* PbSi2O6 (P-31m): DFT-r2SCAN unit-cell volume 87.39 Å³, number of formula units Z 1
* Co3Al4 (R-3m): DFT-r2SCAN unit-cell volume (hexagonal axes, Z = 3) 266.7 Å³
* ScAlN2 (P3m1): DFT-PBEsol unit-cell volume 98.14 Å³, number of formula units Z 2, volume per atom 12.27 Å³
* Li7Pt2Ag9Sn6 (P3m1): DFT-r2SCAN unit-cell volume 436.8 Å³, number of atoms in the cell 24, volume per atom 18.20 Å³
* GeGaSbS4 (I-4m2): DFT-PBEsol unit-cell volume 289.6 Å³, number of formula units Z 2
* CsRbPdF4 (Pmmm): DFT-PBEsol unit-cell volume (Z = 1) 155.0 Å³
* hexagonal GaP: DFT-PBEsol unit-cell volume (Z = 2) 80.33 Å³
* RhAsTe (Pmn21): r2SCAN+rVV10 unit-cell volume (Z = 2) 122.2 Å³
* MnCoZn4 (Immm): HSE12 unit-cell volume 173.9 Å³, number of formula units Z 2
* KCeZn4Ge4 (Cmmm): DFT-PBE unit-cell volume (20 atoms) 408.0 Å³
* NbGa (I41/amd): DFT-PBEsol unit-cell volume (16 atoms) 259.2 Å³
* Mg2ZrGeO6 (R3): MACE-MPA-0 (machine-learned potential) unit-cell volume (hexagonal axes) 328.8 Å³, number of atoms in the cell 30
* Sr2IrO4 (I4/mmm): OFR2 unit-cell volume 193.3 Å³, number of formula units Z 2
* FeNbSe2 (P21/c): r2SCAN+rVV10 unit-cell volume 324.5 Å³, number of atoms in the cell 16
* AlB12C6N10 (Pmm2): DFT-r2SCAN unit-cell volume (29 atoms) 265.6 Å³, volume per atom 9.160 Å³
* Pt: DFT-PBE unit-cell volume 62.47 Å³, number of atoms in the cell 4
* Cu2Ga3 (P-3m1): PET-OMAD-S (machine-learned potential) unit-cell volume (Z = 1) 74.54 Å³
* Al2NP (R-3m): DFT-PBE unit-cell volume (hexagonal axes, 12 atoms) 144.9 Å³
* YIn2AlN4 (I4/mmm): PET-MAD-S 1.6 (machine-learned potential) unit-cell volume (Z = 2) 194.7 Å³
* ZrSnS4 (P21/m): r2SCAN+D3(BJ) unit-cell volume 276.2 Å³, number of atoms in the cell 12, volume per atom 23.02 Å³
* CsPbCl3 (I4/mcm): DFT-PBE unit-cell volume 733.9 Å³, number of atoms in the cell 20
* InTaO4 (I41md): DFT-r2SCAN unit-cell volume 295.4 Å³, number of atoms in the cell 24
* NaBa2BiH2 (Pnma): DFT-r2SCAN unit-cell volume 726.5 Å³, number of formula units Z 4
* K4ZnSb2 (R-3m): r2SCAN+rVV10 unit-cell volume (hexagonal axes, Z = 3) 877.6 Å³